r²SCAN gives Cu1 Pt14 Ta1 [P4/mmm, #123] an E above hull of 41 meV per atom, an E_coh per atom of 5.96 eV atom⁻¹, a Fermi-level density of states of 1.13 per eV per atom, an unenhanced Sommerfeld coefficient γ of 42.6 mJ/(mol K²), a crystallographic density D_x of 20.35 g/cc and a heat of formation with spin-orbit effects included of -0.238 eV atom⁻¹.

r²SCAN predicts that Ge2 Pd6 S1 [P-62m, #189] has an E above hull of 95 meV per atom, an E_coh per atom of 4.30 eV atom⁻¹, a Fermi-level density of states of 0.33 per eV per atom, an unenhanced Sommerfeld coefficient γ of 7.02 mJ/(mol K²) and a crystallographic density D_x of 10.06 g/cc.

r²SCAN predicts that Al2 Nb1 Zr2 [P4/mbm, #127] has an E above hull of 113 meV per atom, an E_coh per atom of 5.35 eV atom⁻¹, a Fermi-level density of states of 0.79 per eV per atom, an unenhanced Sommerfeld coefficient γ of 9.30 mJ/(mol K²) and a crystallographic density D_x of 5.58 g/cc.

r²SCAN gives Hg1 Sn1 Yb1 [P6_3mc, #186] an E above hull of 0.0 meV per atom, an E_coh per atom of 2.50 eV atom⁻¹, a Fermi-level density of states of 0.23 per eV per atom, an unenhanced Sommerfeld coefficient γ of 1.62 mJ/(mol K²), a crystallographic density D_x of 10.6 g/cc and a heat of formation with spin-orbit effects included of -0.607 eV atom⁻¹.